As3Sn (Pmm2); r2SCAN+SOC; unit cell volume (Z = 1) 93.27 Å³
V2Pd3 (I4/mmm); MEAM (force field); unit cell volume (Z = 2) 144.4 Å³
Co2FeGe8Ni (Immm); PBEsol; unit cell volume (Z = 2) 394.6 Å³; volume per atom 16.44 Å³
AlScGe2O7 (C2); MACE-MPA-0+D3(BJ) (machine-learned potential); unit cell volume (22 atoms) 253.1 Å³
HfS4V (Pc); PET-OMat-S (machine-learned potential); unit cell volume 219.0 Å³; number of atoms in the cell 12; volume per atom 18.25 Å³
Au2CaGe2 (I4/mmm); PBEsol; unit cell volume (Z = 2) 200.9 Å³; volume per atom 20.09 Å³
Gd3SnS (Pm-3m); PBEsol; unit cell volume (Z = 1) 136.0 Å³; volume per atom 27.20 Å³
In3N4Ta9 (P63/mcm); r2SCAN; unit cell volume 980.5 Å³; number of atoms in the cell 64; volume per atom 15.32 Å³